Calculated properties

Formula & Space group & Case & Theory & Result & lab value \\
\hline
rhombohedral TiV$_2$B$_6$ & R$\bar{3}$m, #166 & - & GGA-PBE & crystal density 4.91 g/cm^3; energy above the convex hull of competing phases 6 meV atom⁻¹; cohesive energy (E$_{coh}$) 6.79 eV/atom; N(E$_F$) 0.35 per eV per atom & - \\
orthorhombic EuTa$_2$NbO$_6$ & Immm, #71 & - & r²SCAN & crystal density 9.38 g/cm^3; cohesive energy (E$_{coh}$) 7.06 eV/atom; N(E$_F$) 0.10 per eV per atom & - \\
monoclinic Sr$_4$FeSe$_5$ & C2/m, #12 & - & r²SCAN & crystal density 4.57 g/cm^3; energy above the convex hull of competing phases 90 meV atom⁻¹; cohesive energy (E$_{coh}$) 4.34 eV/atom & - \\
monoclinic Li$_2$SeO$_4$·H$_2$O & P2$_1$, #4 & - & r²SCAN & crystal density 2.60 g/cm^3; energy above the convex hull of competing phases 2 meV atom⁻¹; cohesive energy (E$_{coh}$) 3.87 eV/atom & density = 2.56 g/cm³ (monoclinic) \\
BaSnN2 & P212121 & no spin & r²SCAN & crystal density 6.40 g/cm^3; cohesive energy (E$_{coh}$) 4.16 eV/atom & - \\
cubic Ca$_6$Ni$_8$Zn$_{15}$ & Fm$\bar{3}$m, #225 & - & r²SCAN & crystal density 5.98 g/cm^3; energy above the convex hull of competing phases 66 meV atom⁻¹; cohesive energy (E$_{coh}$) 2.72 eV/atom; N(E$_F$) 0.62 per eV per atom & - \\
hexagonal MgCN$_2$ & P6$_3$/mmc, #194 & - & r²SCAN & crystal density 2.46 g/cm^3; energy above the convex hull of competing phases -316 meV atom⁻¹; cohesive energy (E$_{coh}$) 5.48 eV/atom & - \\
trigonal Ni$_2$V$_2$O$_7$ & P$\bar{3}$1m, #162 & - & r2SCAN+rVV10 & crystal density 3.74 g/cm^3; cohesive energy (E$_{coh}$) 5.71 eV/atom & - \\
tetragonal K$_2$PbP$_4$O$_{12}$ & I$\bar{4}$, #82 & - & r²SCAN & crystal density 3.53 g/cm^3; energy above the convex hull of competing phases -10 meV atom⁻¹; cohesive energy (E$_{coh}$) 5.08 eV/atom & density = 3.524 g/cm³ (tetragonal, X-ray diffraction) \\
LiCoCrO3(PO4) & P1 & - & r2SCAN+U & crystal density 3.43 g/cm^3 & - \\
orthorhombic KLi$_2$P & Pmmn, #59 & - & LAK & crystal density 1.63 g/cm^3; energy above the convex hull of competing phases -24 meV atom⁻¹ & - \\
tetragonal Ni$_4$Si$_8$H & P4mm, #99 & spin polarization neglected & r²SCAN & crystal density 4.77 g/cm^3; cohesive energy (E$_{coh}$) 4.67 eV/atom; N(E$_F$) 0.33 per eV per atom & - \\
monoclinic KNaV$_2$O$_6$ & C2, #5 & - & r2SCAN+U & crystal density 2.78 g/cm^3; energy above the convex hull of competing phases 33 meV atom⁻¹ & - \\
Ca4Pd3 & P6/mmm & - & r²SCAN & crystal density 4.80 g/cm^3; energy above the convex hull of competing phases 329 meV atom⁻¹; cohesive energy (E$_{coh}$) 3.25 eV/atom; N(E$_F$) 0.53 per eV per atom & - \\
rhombohedral TlBiSbTe$_2$ & R$\bar{3}$m, #166 & - & r2SCAN+rVV10 & crystal density 7.86 g/cm^3; energy above the convex hull of competing phases 53 meV atom⁻¹; cohesive energy (E$_{coh}$) 2.76 eV/atom & - \\
rhombohedral YZrS$_2$ & R$\bar{3}$m, #166 & - & r²SCAN & crystal density 5.24 g/cm^3; energy above the convex hull of competing phases 152 meV atom⁻¹; N(E$_F$) 0.46 per eV per atom & - \\